Compound; Symmetry; Case; Theory; Remark; Result
Ta₃Co₇FeAl; P3m1; -; PBEsol; -; "average DOS within approximately ±0.4 eV of the Fermi level 1.187 states/eV per atom; near-EF spin polarization -5.87 %; max. atomic spin moment ms 1.074 Bohr magnetons"
MgIn₄Ga₄; I4/mmm; (001)-oriented surface, film thickness 9.4 Å; r2SCAN; -; calculated band gap 0.0 eV
HgCd2Se2S; Cmc21; -; r2SCAN+rVV10 and r2SCAN; signs depend on the cell's orientation; "piezoelectric stress constant (e15) -0.18 C/m2; piezoelectric stress constant (e24) -0.20 C/m2; piezoelectric stress constant (e31) -0.29 C/m2; piezoelectric stress constant (e32) -0.31 C/m2; piezoelectric stress constant (e33) 0.44 C/m2"
Y₅SiSe₄; I4/m; -; r2SCAN; -; "shear modulus 47.5 GPa; elastic modulus (E) 119 GPa; Poisson ratio (ν) 0.25; D_calc 5.40 g/cm^3; bulk modulus 78.7 GPa; universal elastic anisotropy index 1.0"